DFT results

Within r²SCAN, BaNiRhZn (No. 160) is found to have a CIELAB lightness L* of 75, a CIE a* of 1, a b* of -2 and a metric chroma C*ab of 2.

La2NiIn8 (No. 123) was studied in r²SCAN, where its CIELAB lightness L* equals 86, its CIE a* equals -2, its b* equals 3 and its metric chroma C*ab equals 3.

CoAuSe2 (No. 194) was studied in r²SCAN, where its CIELAB lightness L* equals 71, its CIE a* equals -1, its b* equals 4 and its metric chroma C*ab equals 4.

Within r²SCAN, Zn5Ga7 (No. 12) is found to have a CIELAB lightness L* of 96, a CIE a* of 0.00, a b* of 0.00 and a metric chroma C*ab of 0.00.